1. Mg2GeS2Cl2 in P21/m: r2SCAN meta-GGA E_f -1.45 eV/atom
2. trigonal Ga2Na2As2O7 in P-3, no. 147: r2SCAN+rVV10 crystallographic density D_x 3.87 g/cm³, energy above the convex hull of competing phases 6 meV atom⁻¹, cohesive energy 4.48 eV/atom
3. hexagonal ZnHgRb2P2 in P-6m2, no. 187: HSE06 hybrid DFT computed lowest direct bandgap 0.31 eV
4. CdSiP2 chalcopyrite: HSE06 hybrid DFT computed bandgap energy 1.98 eV [experiment: band gap = 2.2 eV]